AgBiBr4 (space group P2/c) / r²SCAN+rVV10 / volume of the conventional unit cell (Z = 2): 371.8 Å³
B11 ZrAg (space group P4/nmm, #129) / DFT-LDA / volume of the unit cell: 75.56 Å³ / number of atoms in the cell: 4
tellurantimony (antimony tritelluride) / vdW-DF-cx / cell volume V (hexagonal axes, Z = 3): 478.1 Å³
inverse perovskite Ba3PbO (space group Pm-3m, #221) / MACE-MPA-0 (machine-learned potential) / cell volume V: 169.5 Å³ / number of formula units Z: 1
Zr3Tc2Tl (space group P-3m1, #164) / r2SCAN meta-GGA / unit cell volume: 115.4 Å³ / number of atoms in the cell: 6
CaHg3Cd3O6(OH)Cl (space group Cm, #8) / r²SCAN+rVV10 / cell volume (32 atoms): 496.6 Å³
V2Ru (space group P-3m1) / r²SCAN+rVV10 / conventional cell volume (6 atoms): 78.56 Å³
Zr5RuCo4 (space group P4/mmm, #123) / r2SCAN meta-GGA / volume of the conventional unit cell: 167.0 Å³ / number of atoms in the cell: 10 / volume per atom: 16.70 Å³
FeRh2Ir (space group I4/mmm, #139) / r2SCAN meta-GGA / unit cell volume (Z = 2): 108.3 Å³
Eu4OI6 (space group P6_3mc, #186) / r²SCAN+rVV10 / volume of the conventional unit cell: 735.7 Å³ / number of atoms in the cell: 22
PbZnSeTe (space group P3m1) / DFT (PBEsol) / unit-cell volume: 380.6 Å³ / number of atoms in the cell: 12
SrCa2PbS4 (space group Imma, #74) / r²SCAN+rVV10 / unit cell volume (Z = 4): 794.9 Å³ / volume per atom: 24.84 Å³
trirutile MgBi2O6 / r2SCAN meta-GGA / unit cell volume: 228.9 Å³ / number of atoms in the cell: 18
CePtSi2 (space group P4/nmm, #129) / r2SCAN meta-GGA / unit-cell volume (Z = 2): 161.3 Å³
NaSrRhF6 (space group P312, #149) / AM05 / unit cell volume (Z = 1): 137.7 Å³
K2Ca2SbAs (space group P4mm) / DFT (PBEsol) / volume of the conventional unit cell: 210.9 Å³ / number of formula units Z: 1
RhTaO4 (space group Pna21) / r2SCAN meta-GGA / unit cell volume: 529.9 Å³ / number of atoms in the cell: 48 / volume per atom: 11.04 Å³
Xe (space group Fmmm) / r²SCAN+rVV10 / cell volume (8 atoms): 510.6 Å³
Ti3TaNi2Al6 (space group P2/m) / DFT (PBEsol) / cell volume: 175.0 Å³ / number of formula units Z: 1 / volume per atom: 14.58 Å³
Ba2CrO3I (space group P4/nmm, #129) / r²SCAN+rVV10 / cell volume (Z = 2): 282.0 Å³
Pt2AuGa (space group P4/mmm) / r2SCAN meta-GGA / volume of the unit cell: 62.04 Å³ / number of atoms in the cell: 4 / volume per atom: 15.51 Å³
CdHg2Te3 (space group P-3m1, #164) / mBEEF / unit cell volume (6 atoms): 165.7 Å³
Pb2SiS4 (space group Ama2) / r2SCAN meta-GGA / volume of the conventional unit cell: 699.5 Å³ / number of atoms in the cell: 28
C6H10N4O (space group P-1, #2) / r²SCAN+D3(BJ) / cell volume V (Z = 2): 413.8 Å³